With r²SCAN + SOC, we obtain for Na<sub>2</sub>NiH<sub>4</sub> in I4/mmm a magnitude of the valence-band spin splitting of 0.00 meV, a spin-splitting parameter α of the valence band of 0.00 eV Å, a conduction band spin-splitting energy of 0.00 meV and a spin-splitting parameter α of the conduction band of 0.00 eV Å. With r²SCAN + SOC, we obtain for RbPdInF<sub>6</sub> in C2 a magnitude of the valence-band spin splitting of 0.00 meV and a conduction band spin-splitting energy of 2 meV. With r²SCAN + SOC, we obtain for bowieite (Rh<sub>2</sub>S<sub>3</sub>) a magnitude of the valence-band spin splitting of 0.00 meV, a spin-splitting parameter α of the valence band of 0.00 eV Å, a conduction band spin-splitting energy of 0.00 meV and a spin-splitting parameter α of the conduction band of 0.00 eV Å. With r²SCAN + SOC, we obtain for Ra2CdMoO6 in Fm-3m a magnitude of the valence-band spin splitting of 0.00 meV, a spin-splitting parameter α of the valence band of 0.00 eV Å, a conduction band spin-splitting energy of 0.00 meV and a spin-splitting parameter α of the conduction band of 0.00 eV Å. With r²SCAN + SOC, we obtain for RbTlCaBr4 in I4mm a magnitude of the valence-band spin splitting of 2 meV, a conduction band spin-splitting energy of 62 meV and a spin-splitting parameter α of the conduction band of 0.33 eV Å. With r²SCAN + SOC, we obtain for cubic TiP<sub>2</sub>O<sub>7</sub> in Pa-3 a magnitude of the valence-band spin splitting of 0.00 meV, a spin-splitting parameter α of the valence band of 0.00 eV Å, a conduction band spin-splitting energy of 0.00 meV and a spin-splitting parameter α of the conduction band of 0.00 eV Å. With r²SCAN + SOC, we obtain for Ti4OS8Cl6 in C2/c a magnitude of the valence-band spin splitting of 0.00 meV, a spin-splitting parameter α of the valence band of 0.00 eV Å, a conduction band spin-splitting energy of 0.00 meV and a spin-splitting parameter α of the conduction band of 0.00 eV Å. Calculations on Li<sub>6</sub>CaI<sub>8</sub> in Fm-3m with r²SCAN + SOC yield a magnitude of the valence-band spin splitting of 0.00 meV, a spin-splitting parameter α of the valence band of 0.00 eV Å, a conduction band spin-splitting energy of 0.00 meV and a spin-splitting parameter α of the conduction band of 0.00 eV Å. With r²SCAN + SOC, we obtain for Zr6O11 in Pmm2 a magnitude of the valence-band spin splitting of 0.00 meV and a conduction band spin-splitting energy of 22 meV. With r²SCAN + SOC, we obtain for MgTeO<sub>3</sub> in Pnma a magnitude of the valence-band spin splitting of 0.00 meV, a spin-splitting parameter α of the valence band of 0.00 eV Å, a conduction band spin-splitting energy of 0.00 meV and a spin-splitting parameter α of the conduction band of 0.00 eV Å. Calculations on MoO<sub>3</sub> in Pc with r²SCAN + SOC yield a magnitude of the valence-band spin splitting of 0.00 meV and a conduction band spin-splitting energy of 140 meV. With r²SCAN + SOC, we obtain for Cs2Tl3Br5 in C2/m a magnitude of the valence-band spin splitting of 0.00 meV, a spin-splitting parameter α of the valence band of 0.00 eV Å, a conduction band spin-splitting energy of 0.00 meV and a spin-splitting parameter α of the conduction band of 0.00 eV Å. Calculations on KLaPdO<sub>3</sub> in C2/m with r²SCAN + SOC yield a magnitude of the valence-band spin splitting of 0.00 meV, a spin-splitting parameter α of the valence band of 0.00 eV Å, a conduction band spin-splitting energy of 0.00 meV and a spin-splitting parameter α of the conduction band of 0.00 eV Å. With r²SCAN + SOC, we obtain for C28H24N2O4S2 in P-1 a magnitude of the valence-band spin splitting of 0.00 meV, a spin-splitting parameter α of the valence band of 0.00 eV Å, a conduction band spin-splitting energy of 0.00 meV and a spin-splitting parameter α of the conduction band of 0.00 eV Å. Calculations on Pb2SnAs2S6 in P-3 with r²SCAN + SOC yield a magnitude of the valence-band spin splitting of 0.00 meV, a spin-splitting parameter α of the valence band of 0.00 eV Å, a conduction band spin-splitting energy of 0.00 meV and a spin-splitting parameter α of the conduction band of 0.00 eV Å. Calculations on Cs<sub>2</sub>MoO<sub>2</sub>F<sub>4</sub> in Cmc2<sub>1</sub> with r²SCAN + SOC yield a magnitude of the valence-band spin splitting of 0.00 meV and a conduction band spin-splitting energy of 5 meV. Calculations on Li<sub>2</sub>AgScI<sub>6</sub> in R3 with r²SCAN + SOC yield a magnitude of the valence-band spin splitting of 49 meV and a conduction band spin-splitting energy of 0.00 meV. Calculations on Ge<sub>2</sub>Ta<sub>2</sub>O<sub>8</sub>(SO<sub>4</sub>) in Cc with r²SCAN + SOC yield a magnitude of the valence-band spin splitting of 0.00 meV and a conduction band spin-splitting energy of 100 meV. Calculations on alpha-C<sub>2</sub>H<sub>2</sub>O<sub>4</sub> with r²SCAN + SOC yield a magnitude of the valence-band spin splitting of 0.00 meV, a spin-splitting parameter α of the valence band of 0.00 eV Å, a conduction band spin-splitting energy of 0.00 meV and a spin-splitting parameter α of the conduction band of 0.00 eV Å. With r²SCAN + SOC, we obtain for CdP<sub>6</sub>N<sub>12</sub>H<sub>4</sub> in Cmce a magnitude of the valence-band spin splitting of 0.00 meV, a spin-splitting parameter α of the valence band of 0.00 eV Å, a conduction band spin-splitting energy of 0.00 meV and a spin-splitting parameter α of the conduction band of 0.00 eV Å. With r²SCAN + SOC, we obtain for Ra2NF in R-3m a magnitude of the valence-band spin splitting of 0.00 meV, a spin-splitting parameter α of the valence band of 0.00 eV Å, a conduction band spin-splitting energy of 0.00 meV and a spin-splitting parameter α of the conduction band of 0.00 eV Å. Calculations on CeAgVO<sub>5</sub> in C2/c with r²SCAN + SOC yield a magnitude of the valence-band spin splitting of 0.00 meV, a spin-splitting parameter α of the valence band of 0.00 eV Å, a conduction band spin-splitting energy of 0.00 meV and a spin-splitting parameter α of the conduction band of 0.00 eV Å. With r²SCAN + SOC, we obtain for BaBiO<sub>2</sub>Cl in Cmcm a magnitude of the valence-band spin splitting of 0.00 meV, a spin-splitting parameter α of the valence band of 0.00 eV Å, a conduction band spin-splitting energy of 0.00 meV and a spin-splitting parameter α of the conduction band of 0.00 eV Å. Calculations on K<sub>5</sub>BaNbP<sub>4</sub> in Cc with r²SCAN + SOC yield a magnitude of the valence-band spin splitting of 0.00 meV, a spin-splitting parameter α of the valence band of 0.06 eV Å and a conduction band spin-splitting energy of 3 meV.